DFT results

Within r²SCAN, Ba2Zn3SnGe4 in P-4m2 is found to have an unscreened intraband plasma energy of 4.96 eV, a minimum unscreened ħω_p over polarizations of 0.74 eV, a first (lowest) plasmon energy of 12.10 eV, a solar absorptance of an opaque sample of 41 %, a T<sub>lum</sub> (film thickness 10 nm) of 19 % and a hyperbolic bandwidth of 0.63 eV.
Within r²SCAN, Ni<sub>2</sub>TaZr in Amm2, orthorhombic is found to have a plasma frequency of 3.16 eV, an rms electron group velocity at E<sub>F</sub> of 2.75 ×10⁵ m/s, a ρ<sub>0λ</sub> product of 14.9 ×10⁻¹⁶ Ω m², a minimum plasma frequency of 2.68 eV, a largest intraband plasma frequency of 3.68 eV and a ρ<sub>0λ</sub> along the best axis of 11.9 ×10⁻¹⁶ Ω m².
Bi4SiSe7 in P-3m1 was studied in G₀W₀@r²SCAN (with r²SCAN's spin-orbit coupling added), where its computed lowest direct G₀W₀ quasiparticle gap including SOC equals 0.33 eV and its computed G₀W₀+SOC gap difference E<sub>g</sub>(direct) − E<sub>g</sub>(fundamental) equals 0.00 eV.
amorphous Al<sub>39.9</sub>Zr<sub>3.9</sub>O<sub>33.1</sub>N<sub>23</sub> was studied in r²SCAN+rVV10 (remark: a learned potential made the glass), where its mass density (ρ) equals 3.42 g/cm3.